Simulation summary

Sc2CrHfS6 (space group R3, no. 146) / r2SCAN / separation of the two highest valence bands in the VBM spin channel: 1.10 eV
CsNb6I11 (space group P6322, no. 182) / r²SCAN+rVV10 / separation of the two highest valence bands in the VBM spin channel: 0.00 eV
RbCuPaS3 (space group Cmcm, no. 63) / r²SCAN+rVV10 / separation of the two highest valence bands in the VBM spin channel: 0.00 eV
SrIrO4 (space group C2/c) / r2SCAN / separation of the two highest valence bands in the VBM spin channel: 0.02 eV
Sr3Ag2Fe2O5S2 (space group I4/mmm, no. 139) / r2SCAN / separation of the two highest valence bands in the VBM spin channel: 0.00 eV
Sr2FeO4 (space group P21/c) / r²SCAN+U / separation of the two highest valence bands in the VBM spin channel: 0.00 eV
FePO4 (space group P21/c, no. 14) / r²SCAN+U / separation of the two highest valence bands in the VBM spin channel: 0.00 eV
Tl3V2Cl7 (space group Cmmm, no. 65) / r²SCAN+U+rVV10 / separation of the two highest valence bands in the VBM spin channel: 0.00 eV
Cu5Co19O32 (space group Cm, no. 8) / r²SCAN+U / separation of the two highest valence bands in the VBM spin channel: 0.04 eV
Cs2CoCl4 (space group Pnma, no. 62) / r²SCAN+U+rVV10 / separation of the two highest valence bands in the VBM spin channel: 0.00 eV
Ac2FeRhO6 (space group P21/c) / r²SCAN+U / separation of the two highest valence bands in the VBM spin channel: 0.00 eV
Rb2BO3 (space group P63/mmc) / r2SCAN / separation of the two highest valence bands in the VBM spin channel: 0.00 eV